First-principles data

* CaB4S7 [Pmn21], antisite sulfur on the boron sublattice (S_B), 4b (0.12, 0.67, 0.37): r²SCAN with HSE06 band edges (remark: further charges may be stable) PL FWHM (300 K, electron capture, initial charge 0) 0.49 eV